First-principles data

When ZnAu$_3$Ca$_2$ (Cm, #8) is calculated with DFT (r2SCAN), the interband ε2 (0.5 eV) is 66, the interband ε2 (0.75 eV) is 39, the interband ε2 (1 eV) is 20, the interband ε2 (1.25 eV) is 14, the interband ε2 (1.5 eV) is 13 and the interband ε2 (2 eV) is 12.
We ran DFT (r2SCAN) on Ga$_2$Cu$_3$Y (P6$_3$/mmc, #194) and found that its mean Bader basin volume (Y) is 16.3 Å³, its mean Bader basin volume (Cu) is 14.7 Å³ and its mean Bader basin volume (Ga) is 17.8 Å³.